First-principles data

V₃GaO₈ in Cm, No. 8, no spin by r²SCAN => energy relative to the ferromagnetic start 166.9 meV per V atom